First-principles data

When MgCdHg2SeTe3 (Cm) is calculated with r2SCAN, the unit cell volume is 534.2 Å³ and the number of atoms in the cell is 16.